Computed values

Within HSE, ordered Sr1.75Ca0.25N (R3m, No. 160) is found to have a cell volume (hexagonal axes) of 1046 Å³ and a number of atoms in the cell of 36.

Within GGA-PBEsol, the Sc-Ti-Co compound ScTiCo4 (F-43m, No. 216) is found to have a cell volume of 292.9 Å³, a number of formula units Z of 4 and a volume per atom of 12.20 Å³.

the cesium dysprosium cadmium selenide CsDyCdSe3 (Cmcm, No. 63) was studied in BLYP, where its cell volume equals 849.4 Å³ and its number of atoms in the cell equals 24.

Within r2SCAN+rVV10, Pt2SbTe2 (R3m, No. 160) is found to have a cell volume (hexagonal axes) of 361.6 Å³ and a number of atoms in the cell of 15.

the Mg-Ta-Pd compound Mg2TaPd9 (P4/mmm, No. 123) was studied in MACE-MPA-0 (machine-learned potential), where its cell volume equals 189.1 Å³ and its number of formula units Z equals 1.

α-molybdic oxide (Pnma, No. 62) was studied in r2SCAN+rVV10, where its cell volume equals 197.8 Å³ and its number of atoms in the cell equals 16.

Within GGA-PBEsol, Tl2H2I3Br (Fmm2) is found to have a cell volume of 979.2 Å³ and a number of atoms in the cell of 32.

Within r²SCAN, TlAgSnFCl5 (Imm2, No. 44) is found to have a cell volume of 512.4 Å³ and a number of atoms in the cell of 18.

Within rev-vdW-DF2, the Zr-Ta-Rh compound Zr2TaRh (P4/mmm, No. 123) is found to have a cell volume of 74.97 Å³, a number of formula units Z of 1 and a volume per atom of 18.74 Å³.

the hafnium zirconium sulfide HfZrS6 (Pm, No. 6) was studied in rev-vdW-DF2, where its cell volume equals 163.8 Å³ and its number of formula units Z equals 1.

Within vdW-DF, CAsF5N2OSe2 (P2_1/c, No. 14) is found to have a cell volume (Z = 4) of 805.9 Å³.

dwornikite (NiSO4·H2O) was studied in revPBE, where its cell volume equals 373.7 Å³ and its number of atoms in the cell equals 36.